formula	space group	functional	remark	threshold energy for direct absorption of 1 per micrometer [eV]	theoretical excess of the optical onset over the energy gap [eV]	threshold energy for direct absorption of 10 per micrometer [eV]	direct absorption coefficient at 589 nm [per μm]	ideal solar cell efficiency for a 0.5 μm thick absorber with direct absorption only [%]
monoclinic Zr₂O₉As₂	C2/m	r²SCAN shifted to the HSE06 gap	-	6.58	0.22	6.72	0.00	0.0
monoclinic Ga₂S₃	Cc	r²SCAN shifted to the HSE06 gap	-	3.21	0.13	3.88	0.00	2.8
monoclinic ZnSnF₄ (zinc tin fluoride)	C2/c	r²SCAN shifted to the HSE06 gap	-	4.50	0.17	5.27	0.00	0.0
orthorhombic K₅Li₂PrF₁₀ (potassium lithium praseodymium fluoride)	Pnma	r²SCAN shifted to the HSE06 gap	4f levels left out	8.94	0.13	9.67	0.00	0.0